First-principles data

tolbachite (copper(II) chloride), atomically thin sheet, 1L
functional: PBE+D3(BJ)
cleaving energy: 0.2 J m-2

MoPI (P6_3mc), atomically thin sheet, 2 layers thick
functional: PBE+D3(BJ)
cleaving energy: 1.3 J m-2